DFT results

r2SCAN+rVV10 predicts that YSb2O4Cl [P4/mmm] has a net magnetic moment of 0.00 μB per formula unit. r2SCAN predicts that NbCoGe [Pnma] (remark: the magnetic order is undecided) has a net magnetic moment of 0.00 μB per formula unit. r2SCAN+U gives LiCaCrF6 [P312] a net magnetic moment of 3.00 μB per formula unit. optB88-vdW predicts that Cr2GaC [P63/mmc] (remark: in its own antiferromagnetic order) has a net magnetic moment of 0.00 μB per formula unit. r2SCAN gives NdP3O9 [C2221] (remark: 4f moments left out) a net magnetic moment of 0.00 μB per formula unit. rVV10 predicts that VPtS3Se [P3m1] (remark: another spin order may be lower) has a net magnetic moment of 1.03 μB per formula unit. HSE06 gives KSCl5 [C2] a net magnetic moment of 0.00 μB per formula unit. r2SCAN+rVV10 gives Ba8AsN4 [C2/m] a net magnetic moment of 0.81 μB per formula unit. PBE+U predicts that Rb6NiGe2O8 [P-1] (remark: another spin order may be lower) has a net magnetic moment of 2.01 μB per formula unit. PBE+U gives MgCoMn3O8 [R-3m] a net magnetic moment of 12.00 μB per formula unit. r2SCAN predicts that La4Ge3Sb [Cmmm] has a net magnetic moment of 0.00 μB per formula unit. LDA predicts that Ti2ReSe2Te4 [P3m1] has a net magnetic moment of 0.00 μB per formula unit. r2SCAN+rVV10 predicts that HfZr [P-6m2] has a net magnetic moment of 0.00 μB per formula unit. r2SCAN gives Li2Mg2HgCd5 [P21/m] a net magnetic moment of 0.00 μB per formula unit. HSE06 gives ThB4O8 [Pnma] a net magnetic moment of 0.00 μB per formula unit. HSE06 gives FeNi3B2 [Fmm2] (remark: not the ground state) a net magnetic moment of 3.37 μB per formula unit. LDA+U predicts that MnSO4 [Cmcm] (remark: other calculations of this phase find no net moment) has a net magnetic moment of 5.00 μB per formula unit. r2SCAN predicts that Be2PO3(BO3) [P21] has a net magnetic moment of 0.00 μB per formula unit. r2SCAN predicts that La4Ag3Ga [P4/mmm] has a net magnetic moment of 0.29 μB per formula unit. r2SCAN gives Li3Sr4H12 [Im-3m] a net magnetic moment of 0.00 μB per formula unit. r2SCAN+U+rVV10 gives Co2Sb2O5 [P-1] (remark: the magnetic order is undecided) a net magnetic moment of 0.75 μB per formula unit. r2SCAN predicts that NaAgBi [P63/mmc] has a net magnetic moment of 0.00 μB per formula unit. PBEsol predicts that MnCo4Pd4 [I4/mmm] (remark: another spin order may be lower) has a net magnetic moment of 11.78 μB per formula unit. r2SCAN0 gives SnGeF6 [Fm-3m] a net magnetic moment of 0.00 μB per formula unit. r2SCAN predicts that V2NiB2 [P4/mbm] has a net magnetic moment of 0.00 μB per formula unit. r2SCAN predicts that NaLiSr4Co16Al12Si4 [P4mm] has a net magnetic moment of 0.00 μB per formula unit. r2SCAN predicts that Li2AcAlS4 [P3121] has a net magnetic moment of 0.00 μB per formula unit. r2SCAN predicts that Mn5ZnGa4 [P4/mmm] (remark: the magnetic order is undecided) has a net magnetic moment of 3.44 μB per formula unit. r2SCAN gives TaGaC [P-3m1] a net magnetic moment of 0.00 μB per formula unit. r2SCAN+U predicts that CoHfF6 [P21/c] has a net magnetic moment of 0.00 μB per formula unit. r2SCAN+rVV10 predicts that rhombohedral BiAlO3 has a net magnetic moment of 0.00 μB per formula unit. r2SCAN gives La2IrO6 [P21/c] a net magnetic moment of 0.00 μB per formula unit.